DFT results

Within PET-MAD-S 1.6 (machine-learned potential), tetragonal PtS (space group No. 84) is found to have a lowest optical phonon at the zone centre (negative if imaginary) of 84.54 cm⁻¹.

cubic Sr$_2$Cu (space group No. 225) was studied in HSE06 hybrid DFT, where its theoretical band gap equals 0.0 eV.

A neutral aluminum-site vacancy in monoclinic InAl$_7$N$_8$ (space group No. 8) (4b position, fractional coordinates (0.34, 0.25, 0.18), aluminum-rich conditions) was studied in r2SCAN meta-GGA, where its defect formation energy equals 9.3 eV.

Within r2SCAN+rVV10, amorphous Al77Ti23 oxide (remark: a learned potential made the glass; this method failed its lab check; its conductivities tend to be low) is found to have a Allen-Feldman thermal conductivity (100 K) of 0.553 W/(m K), a Allen-Feldman thermal conductivity (150 K) of 0.873 W/(m K), a Allen-Feldman thermal conductivity (200 K) of 1.12 W/(m K), a Allen-Feldman thermal conductivity (250 K) of 1.30 W/(m K), a Allen-Feldman thermal conductivity (400 K) of 1.60 W/(m K) and a Allen-Feldman thermal conductivity (500 K) of 1.70 W/(m K).

Within r2SCAN meta-GGA, tetragonal Al$_2$CTe (space group No. 122) (at a temperature of 600 K) is found to have a lattice thermal conductivity of 9.4 W/(m K), an isotopically pure lattice thermal conductivity of 9.7 W/(m K), a lattice thermal conductivity in 100 nm grains of 5.3 W/(m K), a lattice thermal diffusivity of 4.6 mm²/s, an isochoric heat capacity of 2.07 MJ/(m³ K) and a heat capacity weighted anharmonic linewidth percent of frequency of 1.2.

tetragonal LiCaAlSi$_2$ (space group No. 119) was studied in r2SCAN meta-GGA, where its mean interband ε2 from 800 to 2500 nm equals 10.

cubic Pt$_6$Cu$_2$B (space group No. 225) was studied in r2SCAN meta-GGA, where its states at the Fermi level per eV per atom of its element (Pt 5d) equals 0.94, its states at the Fermi level per eV per atom of its element (Cu 3d) equals 0.24 and its states at the Fermi level per eV per atom of its element (B 2p) equals 0.23.

Within r2SCAN meta-GGA, Nb$_2$CAs MAX phase is found to have a plasma frequency of 5.16 eV, a rms Fermi velocity of 6.71 ×10⁵ m/s, a resistivity times mean free path of 12.7 ×10⁻¹⁶ Ω m², a lowest plasma frequency of 4.81 eV, a highest plasma frequency of 5.80 eV and a resistivity times mean free path along best axis of 10.7 ×10⁻¹⁶ Ω m².

Substitutional arsenic on the tin site in antifluorite Ca$_2$Sn (on 1 of 8 sublattice sites) was studied in DFT (PBEsol) (remark: doubtful: the moment doesn't fit the electron count, so bands are partly filled on this k-mesh), where its net spin moment of the cell equals 0.773 μB and its largest spin moment on one atom equals 0.020 μB.

CO$_2$-III (P = 1 GPa) was studied in EV93, where its mean electron mass equals 0.75 electron masses.

Within r2SCAN-L, hexagonal NbCo$_2$ (space group No. 194) is found to have a theoretical band gap of 0.0 eV. As measured, NbCo2 (MgCu2 type, Fd-3m) has a band gap of 0 eV (a metal, no gap).

rhombohedral Tl$_2$Zr$_3$OF$_{12}$ (space group No. 166) was studied in r2SCAN meta-GGA, where its electron Frohlich coupling equals 28.0, its hole Frohlich coupling equals 12.4 and its mean longitudinal polar phonon equals 39 meV.

Within MN12-SX, orthorhombic HfV$_2$O$_4$ (space group No. 74) is found to have a theoretical smallest direct gap of 3.907 eV and a largest spin moment on one atom of 2.526 μB.

Within r2SCAN+rVV10+SOC, trigonal Na$_3$In$_2$GaO$_6$ (space group No. 162) (+2% strain applied along the [0001] axis) is found to have a theoretical band gap of 2.8 eV.

orthorhombic MnRhSi (space group No. 62) was studied in r2SCAN meta-GGA, where its site moments (Mn) equals 3.76 μB, its site moments (Rh) equals 0.21 μB and its site moments (Si) equals -0.09 μB.

Within r2SCAN+rVV10, monoclinic Ba$_3$SiBr$_2$ (space group No. 12) is found to have a nearest neighbours (Ba–Si) of 3.22 Å and a nearest neighbours (Ba–Br) of 3.36 Å.